DFT results

1. wurtzite BeO (P63mc), vacancy of Be next to a vacancy of O: HSE06 (remark: v_Be–v_O(-4) is lower with its parts further apart; v_Be–v_O(-4) may not be converged) metastable (3-/4-) CTL above the VBM 9.20 eV, metastable (3-/4-) CTL below the CBM 0.38 eV